Computed values

Calculations on Cs6SI2Cl2 (space group C2/m) with r2SCAN+rVV10 yield an I quadrupolar coupling constant C$_Q$ (absolute value) of 14.3 MHz, a highest I NQR frequency of 4.15 MHz, an electric field gradient V$_{zz}$ at Cl of 0.197 ×10²¹ V/m², an electric field gradient asymmetry η at the chlorine nucleus of 0.47, a Cl quadrupolar coupling constant C$_Q$ (absolute value) of 0.389 MHz and a highest Cl NQR frequency of 0.202 MHz.

With r2SCAN+rVV10, we obtain for C$_{13}$H$_{10}$ClNO (space group P2$_1$) a N quadrupolar coupling constant C$_Q$ (absolute value) of 3.40 MHz, a highest N NQR frequency of 2.94 MHz, an electric field gradient V$_{zz}$ at Cl of 34.3 ×10²¹ V/m², an electric field gradient asymmetry η at the chlorine nucleus of 0.12, a Cl quadrupolar coupling constant C$_Q$ (absolute value) of 67.8 MHz and a highest Cl NQR frequency of 34.0 MHz.

Calculations on As3 Cl1 Mn5 O12 (space group P6$_3$/m) with r2SCAN+U yield a Cl quadrupolar coupling constant C$_Q$ (absolute value) of 25.1 MHz and a highest Cl NQR frequency of 12.5 MHz.

With r2SCAN, we obtain for In1 Mg1 Sr1 Y1 (space group P4mm) an In quadrupolar coupling constant C$_Q$ (absolute value) of 130 MHz and a highest In NQR frequency of 21.6 MHz.

With r2SCAN+rVV10, we obtain for TlMgScCl6 (space group P-31c) a Cl quadrupolar coupling constant C$_Q$ (absolute value) of 10.3 MHz and a highest Cl NQR frequency of 5.30 MHz.

With r2SCAN, we obtain for In3 Ti4 Zr1 (space group P4/mmm) a Ti quadrupolar coupling constant C$_Q$ (absolute value) of 11.1 MHz and a highest Ti NQR frequency of 2.33 MHz.

Calculations on Al3 Co1 Ru2 (space group P4/mmm) with r2SCAN yield a Ru quadrupolar coupling constant C$_Q$ (absolute value) of 7.96 MHz and a highest Ru NQR frequency of 2.22 MHz.

With r2SCAN, we obtain for U2Ni2In (space group P4/mbm) an In quadrupolar coupling constant C$_Q$ (absolute value) of 102 MHz and a highest In NQR frequency of 17.0 MHz.

With r2SCAN+rVV10, we obtain for ZnRe$_2$O$_8$·4H$_2$O (space group P$\bar{1}$) a Re quadrupolar coupling constant C$_Q$ (absolute value) of 186 MHz and a highest Re NQR frequency of 51.6 MHz.

With r2SCAN+rVV10, we obtain for Bi1 Cl6 Cs1 Na2 (space group R3) a Bi quadrupolar coupling constant C$_Q$ (absolute value) of 56.9 MHz and a highest Bi NQR frequency of 9.48 MHz.

With r2SCAN, we obtain for Ca2Zn6Ge3 (space group P-62m) a Ge quadrupolar coupling constant C$_Q$ (absolute value) of 20.2 MHz and a highest Ge NQR frequency of 3.26 MHz.

With r2SCAN+rVV10, we obtain for As4 Ga1 Sr4 (space group P4$_2$/nmc) a Ga quadrupolar coupling constant C$_Q$ (absolute value) of 3.33 MHz, a highest Ga NQR frequency of 1.66 MHz, an electric field gradient V$_{zz}$ at As of 13.3 ×10²¹ V/m², an electric field gradient asymmetry η at the arsenic nucleus of 0.21, an As quadrupolar coupling constant C$_Q$ (absolute value) of 99.7 MHz and a highest As NQR frequency of 50.2 MHz.